According to DFT (r2SCAN), La2TiRh4Sb3 [P-4m2] has an energy above hull of 67 meV/atom, a cohesive energy of 5.15 eV/atom, a states at Fermi level of 0.64 per eV per atom, an unenhanced Sommerfeld coefficient of 15.2 mJ/(mol K²), a density of 8.67 g/cm³ and a formation energy with spin-orbit coupling of -0.954 eV/atom.
At the DFT (r2SCAN) level, Pd2Pt3Al3 [Immm, no. 71] shows an energy above hull of 80 meV/atom, a cohesive energy of 5.37 eV/atom, a states at Fermi level of 0.33 per eV per atom, an unenhanced Sommerfeld coefficient of 6.16 mJ/(mol K²), a density of 12.58 g/cm³ and a formation energy with spin-orbit coupling of -0.846 eV/atom.
According to DFT (r2SCAN), Fe2Ni5Pt4 [C2/m, no. 12] has an energy above hull of 63 meV/atom, a cohesive energy of 5.19 eV/atom, a states at Fermi level of 0.83 per eV per atom, an unenhanced Sommerfeld coefficient of 21.6 mJ/(mol K²), a density of 14.04 g/cm³ and a formation energy with spin-orbit coupling of -0.160 eV/atom.
According to DFT (r2SCAN), BaLaGe [Cmcm, no. 63] has an energy above hull of 95 meV/atom, a cohesive energy of 3.92 eV/atom, a states at Fermi level of 0.09 per eV per atom, an unenhanced Sommerfeld coefficient of 0.66 mJ/(mol K²) and a density of 5.22 g/cm³.
According to DFT (r2SCAN), Y3Mg3PdPtCu [P-6, no. 174] has an energy above hull of 0.0 meV/atom, a cohesive energy of 4.10 eV/atom, a states at Fermi level of 0.77 per eV per atom, an unenhanced Sommerfeld coefficient of 16.29 mJ/(mol K²), a density of 6.09 g/cm³ and a formation energy with spin-orbit coupling of -0.637 eV/atom.
According to DFT (r2SCAN), CeFe4Al8 [I4/mmm, no. 139] has an energy above hull of 0.0 meV/atom, a cohesive energy of 4.31 eV/atom, a states at Fermi level of 0.53 per eV per atom, an unenhanced Sommerfeld coefficient of 16.1 mJ/(mol K²) and a density of 4.99 g/cm³.
According to r²SCAN+rVV10, Ba2As2Se5 [Cc, no. 9] has an energy above hull of 109 meV/atom, a cohesive energy of 3.79 eV/atom, a states at Fermi level of 0.23 per eV per atom, an unenhanced Sommerfeld coefficient of 4.95 mJ/(mol K²) and a density of 4.76 g/cm³.
According to DFT (r2SCAN), Ba6Ag5Ge [Immm] has an energy above hull of 59 meV/atom, a cohesive energy of 2.84 eV/atom, a states at Fermi level of 0.78 per eV per atom, an unenhanced Sommerfeld coefficient of 22.1 mJ/(mol K²) and a density of 5.87 g/cm³.
At the DFT (r2SCAN) level, Sc5AuAl4 [P4/mmm, no. 123] shows an energy above hull of 26 meV/atom, a cohesive energy of 4.33 eV/atom, a states at Fermi level of 0.50 per eV per atom, an unenhanced Sommerfeld coefficient of 11.7 mJ/(mol K²), a density of 4.56 g/cm³ and a formation energy with spin-orbit coupling of -0.547 eV/atom.
According to DFT (r2SCAN), Y5Al3C4 [P4/mbm, no. 127] has an energy above hull of 10 meV/atom, a cohesive energy of 5.67 eV/atom, a states at Fermi level of 0.35 per eV per atom, an unenhanced Sommerfeld coefficient of 10.1 mJ/(mol K²) and a density of 4.56 g/cm³.
According to DFT (r2SCAN), CaYIn [P3m1, no. 156] has an energy above hull of 36 meV/atom, a cohesive energy of 3.34 eV/atom, a states at Fermi level of 0.19 per eV per atom, an unenhanced Sommerfeld coefficient of 1.32 mJ/(mol K²) and a density of 4.57 g/cm³.
According to DFT (r2SCAN), PrCuSn2 [Cmcm] (remark: 4f levels left out) has an energy above hull of 24 meV/atom, a states at Fermi level of 0.19 per eV per atom, an unenhanced Sommerfeld coefficient of 1.76 mJ/(mol K²), a density of 7.68 g/cm³ and a formation energy with spin-orbit coupling of -0.536 eV/atom.
At the DFT (r2SCAN) level, NbZn3Ga3 [R-3m] shows an energy above hull of 0.0 meV/atom, a cohesive energy of 2.97 eV/atom, a states at Fermi level of 0.20 per eV per atom, an unenhanced Sommerfeld coefficient of 3.29 mJ/(mol K²) and a density of 7.07 g/cm³.
At the r²SCAN+rVV10 level, La3IrNSe [P21/m, no. 11] shows an energy above hull of 123 meV/atom, a cohesive energy of 6.05 eV/atom, a states at Fermi level of 0.47 per eV per atom, an unenhanced Sommerfeld coefficient of 6.66 mJ/(mol K²), a density of 6.97 g/cm³ and a formation energy with spin-orbit coupling of -1.399 eV/atom.
At the DFT (r2SCAN) level, U2Os3Si5 [C2/c, no. 15] shows an energy above hull of 0.0 meV/atom, a cohesive energy of 6.48 eV/atom, a states at Fermi level of 0.49 per eV per atom, an unenhanced Sommerfeld coefficient of 11.6 mJ/(mol K²), a density of 11.86 g/cm³ and a formation energy with spin-orbit coupling of -0.621 eV/atom.
According to DFT (r2SCAN), Pd7AgSe2 [I4/mmm] has an energy above hull of 62 meV/atom, a cohesive energy of 3.79 eV/atom, a states at Fermi level of 0.68 per eV per atom, an unenhanced Sommerfeld coefficient of 16.0 mJ/(mol K²) and a density of 10.04 g/cm³.
At the DFT (r2SCAN) level, Ba2Pd2In [Cmmm, no. 65] shows an energy above hull of 52 meV/atom, a cohesive energy of 3.54 eV/atom, a states at Fermi level of 0.46 per eV per atom, an unenhanced Sommerfeld coefficient of 5.45 mJ/(mol K²) and a density of 6.78 g/cm³.
According to DFT (r2SCAN), Ca4PdGa3 [Pmm2] has an energy above hull of 26 meV/atom, a cohesive energy of 3.20 eV/atom, a states at Fermi level of 0.51 per eV per atom, an unenhanced Sommerfeld coefficient of 9.60 mJ/(mol K²) and a density of 3.86 g/cm³.
At the r²SCAN+rVV10 level, Ba2AgBi [P4/mmm, no. 123] shows an energy above hull of 125 meV/atom, a cohesive energy of 3.25 eV/atom, a states at Fermi level of 0.32 per eV per atom, an unenhanced Sommerfeld coefficient of 3.00 mJ/(mol K²), a density of 6.73 g/cm³ and a formation energy with spin-orbit coupling of -0.714 eV/atom.
At the DFT (r2SCAN) level, TiRhPtCu [F-43m] shows an energy above hull of 24 meV/atom, a cohesive energy of 5.61 eV/atom, a states at Fermi level of 0.28 per eV per atom, an unenhanced Sommerfeld coefficient of 2.68 mJ/(mol K²), a density of 12.24 g/cm³ and a formation energy with spin-orbit coupling of -0.677 eV/atom.
At the DFT (r2SCAN) level, Ca2Pt3Si [P63/mmc, no. 194] shows an energy above hull of 40 meV/atom, a cohesive energy of 5.34 eV/atom, a states at Fermi level of 0.50 per eV per atom, an unenhanced Sommerfeld coefficient of 7.08 mJ/(mol K²), a density of 10.73 g/cm³ and a formation energy with spin-orbit coupling of -1.009 eV/atom.
According to DFT (r2SCAN), Y7Al [Fm-3m, no. 225] has an energy above hull of 140 meV/atom, a cohesive energy of 4.04 eV/atom, a states at Fermi level of 0.69 per eV per atom, an unenhanced Sommerfeld coefficient of 13.04 mJ/(mol K²) and a density of 4.38 g/cm³.
At the DFT (r2SCAN) level, TiWCo6 [Cmmm, no. 65] shows an energy above hull of 90 meV/atom, a cohesive energy of 5.14 eV/atom, a states at Fermi level of 0.52 per eV per atom, an unenhanced Sommerfeld coefficient of 9.76 mJ/(mol K²), a density of 10.68 g/cm³ and a formation energy with spin-orbit coupling of -0.009 eV/atom.
According to DFT (r2SCAN), Sc6Rh2In [Immm, no. 71] has an energy above hull of 29 meV/atom, a cohesive energy of 4.79 eV/atom, a states at Fermi level of 1.01 per eV per atom, an unenhanced Sommerfeld coefficient of 21.33 mJ/(mol K²) and a density of 5.11 g/cm³.